{"formula": "SrGa2P2", "sg": "R-3m", "xc": "HSE06", "clamped-ion dielectric permittivity ε(∞)": 10.1, "n": 3.18, "linear birefringence": 0.092, "below-gap reflectance": 0.272, "high-frequency polarizability α_∞ [Å³ per formula unit]": 20.1}
{"formula": "Cd4ZnTe5", "sg": "R3m", "case": "Cd vacancy, site 3a at 0 0 0.4", "xc": "r2SCAN+rVV10 with HSE06 band edges", "remark": "further charges may be stable", "number of unpaired electrons in the -1 charge state": 1, "number of unpaired electrons in the -2 charge state": 0.00}
{"formula": "BaRuO4Br", "sg": "C2/m", "xc": "r2SCAN", "total magnetic moment per atom [μ_B/atom]": 0.00}
{"formula": "HfZr2Ni", "sg": "Cmcm", "xc": "r2SCAN", "cell volume per atom [Å3/atom]": 19.6}